First-principles data

| crystal | symmetry | method | remark | result |
|---|---|---|---|---|
| orthorhombic Ta2Co2NiGe (tantalum cobalt nickel germanide) | #63 | r2SCAN meta-GGA | - | total magnetic moment 0.00 μB per formula unit |
| tetragonal Co9Cl (cobalt chloride) | #139 | DFT (PBE) | - | total spin moment per formula unit 15.13 μB |
| hexagonal Co2Si (cobalt silicide) | #189 | HSE06 hybrid DFT | - | magnetic moment per formula unit 2.20 μB |
| orthorhombic FePt3Pd2 intermetallic | #47 | WC | another spin order may be lower | magnetic moment 3.89 μB per formula unit |
| hexagonal Ru7Co intermetallic | #187 | DFT (PBEsol) | other calculations of this phase find no net moment | magnetic moment 0.99 μB/formula unit |
| tetragonal AlGaLaMn2Si | #99 | MS-PBEl | doubtful: it relaxed to a cell whose proportions differ from the given one's by over 8%; another spin order may be lower | magnetic moment 5.60 μB per formula unit |
| Hf2VSnS8 | P2/m | vdW-DF-C09 | another spin order may be lower | net moment 0.99 μB/formula unit |
| rhombohedral Ba3LaO4 (barium lanthanum oxide) | #166 | r2SCAN+rVV10 | - | magnetic moment 0.00 μB/formula unit |
| tetragonal Zr2FePd intermetallic | #123 | vdW-DF-cx | other calculations of this phase find no net moment | total magnetic moment 0.79 μB/formula unit |
| CaMg5B4 | P-6m2 | r2SCAN meta-GGA | - | magnetic moment 0.00 μB/formula unit |
| monoclinic SrMg6Ga2 intermetallic | #12 | r2SCAN meta-GGA | - | net moment 0.00 μB/formula unit |
| tetragonal As32Ge8PdSi8Zn15 | #81 | r2SCANh | - | net magnetic moment 0.00 μB/formula unit |
| ZnGa2SiP4 | I-42m | r2SCAN+rVV10 | - | net moment per formula unit 0.00 μB |
| A-site-ordered perovskite Cu3O12Sn4Sr | - | HSE06 hybrid DFT | the magnetic order is undecided | net moment 3.0 μB/formula unit |
| tetragonal As2GePa2 | #129 | r2SCAN meta-GGA | - | net magnetic moment 0.00 μB/formula unit |
| Cs2CF6 | P-4 | r2SCAN meta-GGA | - | magnetic moment per formula unit 0.00 μB |